Experiments find that Ag has a Sommerfeld coefficient of 0.628 mJ/(mol K²). Experiments find that Ni0.7375Al0.2625 has a Sommerfeld coefficient of 6.92 mJ/(mol K²). Experiment gives SmCr2Al20 (Fd-3m, CeCr2Al20 type, in ordered state below 1.8 K) a Sommerfeld coefficient of 1000 mJ/(mol K²). Experiment gives Tm a Sommerfeld coefficient of 19.7 mJ/(mol K²). Experiment gives K a Sommerfeld coefficient of 2.2 mJ/(mol K²). Experiment gives CeRhIn5 a Sommerfeld coefficient of 399.7 mJ/(mol K²). Experiment gives Ta a Sommerfeld coefficient of 5.94 mJ/(mol K²). Experiments find that Cu (linear fit of C/T vs T^2, 0-5 K) has a Sommerfeld coefficient of 0.678 mJ/(mol K²).